Simulation summary

Mg3Pt2 (P-3m1) by vdW-DF2 → cell volume (5 atoms) 99.28 Å³
AgRb3Te (P63/m) by HSE12s → volume of the conventional unit cell (Z = 2) 459.2 Å³
Pd2Ca (Imma) by DFT (PBEsol) → cell volume V 235.0 Å³, number of atoms in the cell 12
KNaCuF6 (P312) by DFT (r2SCAN) → cell volume V (Z = 1) 143.5 Å³, volume per atom 15.94 Å³
Al4Co (I4/m) by MACE-MPA-0 (machine-learned potential) → unit cell volume (Z = 2) 140.2 Å³, volume per atom 14.02 Å³
MoZr7 (Im-3m) by DFT (PBE) → volume of the conventional unit cell (Z = 2) 346.2 Å³
AlGa4Sb5 (I-4) by DFT (PBEsol) → cell volume V 573.1 Å³, number of atoms in the cell 20, volume per atom 28.65 Å³
Sc2Se (P-3m1) by MS-PBEl → volume of the conventional unit cell (3 atoms) 69.83 Å³
GaIn2AuBa (Imm2) by DFT (r2SCAN) → cell volume V 263.5 Å³, number of atoms in the cell 10
NbCsI6 (C2/c) by r2SCAN+rVV10 → volume of the unit cell (Z = 4) 1284 Å³
VNi3O5 (P63/mmc) by r2SCAN+U → cell volume V (18 atoms) 174.8 Å³
Pb2ZrTiO6 (I4mm) by PET-OMat-S (machine-learned potential) → volume of the unit cell (20 atoms) 282.6 Å³
Zr2PbBaO6 (Pmm2) by PET-OMat-S (machine-learned potential) → volume of the conventional unit cell 151.2 Å³, number of formula units Z 1
Tl2LaAcSe4 (P2/m) by MACE-MPA-0 (machine-learned potential) → unit cell volume 273.1 Å³, number of atoms in the cell 8, volume per atom 34.13 Å³
K2W2O7 (P21/c) by r2SCANh → conventional cell volume (22 atoms) 318.8 Å³, volume per atom 14.49 Å³
AuPd3 (Pmm2) by DFT (PBEsol) → unit cell volume (Z = 1) 60.85 Å³
Mg(SCN)2 (magnesium thiocyanate) (C2/m) by DFT (r2SCAN) → cell volume 257.6 Å³, number of formula units Z 2
ZnBe3O4 (I-42m) by DFT (PBEsol) → volume of the conventional unit cell 126.7 Å³, number of formula units Z 2, volume per atom 7.920 Å³
MgBaSi3 (I-4m2) by AM05 → unit cell volume (Z = 2) 215.2 Å³
Sn5SiC4 (Cm) by CHGNet 0.3.0 (machine-learned potential) → conventional cell volume 374.2 Å³, number of atoms in the cell 20, volume per atom 18.71 Å³
monoclinic chlorate of potash by r2SCAN0 → unit cell volume 168.4 Å³, number of formula units Z 2
Al6TeSe2S3 (P3m1) by HSE06+D3 → unit-cell volume 295.8 Å³, number of formula units Z 1, volume per atom 24.65 Å³
AlScLa2O6 (R-3) by r2SCAN+rVV10 → unit cell volume (hexagonal axes) 358.8 Å³, number of atoms in the cell 30
ZrTiO4 (zirconium titanate) (I41/a) by DFT (LDA) → unit cell volume (24 atoms) 248.4 Å³
Cu2In2SiGeSe8 (C2) by hybrid DFT (HSE06) → unit cell volume (28 atoms) 723.2 Å³, volume per atom 25.83 Å³
MnBr2 (Pnnm) by r2SCAN+U+rVV10 → unit cell volume (6 atoms) 158.5 Å³
BTe (P-3m1) by DFT (LDA) → conventional cell volume (Z = 2) 82.31 Å³, volume per atom 20.58 Å³
2H-aluminum phosphide by r2SCAN+rVV10 → cell volume 81.84 Å³, number of formula units Z 2, volume per atom 20.46 Å³
VTa2 (I4/mmm) by DFT (LDA) → cell volume (6 atoms) 94.11 Å³
MgCoMn2B (P4/mmm) by DFT (PBEsol) → volume of the unit cell (Z = 1) 59.96 Å³
Pt2KSe3 (R-3m) by PET-OMat-S (machine-learned potential) → cell volume V (hexagonal axes, Z = 6) 968.7 Å³, volume per atom 26.91 Å³
ZnRh31 (Pm-3m) by DFT (r2SCAN) → volume of the conventional unit cell (Z = 1) 439.0 Å³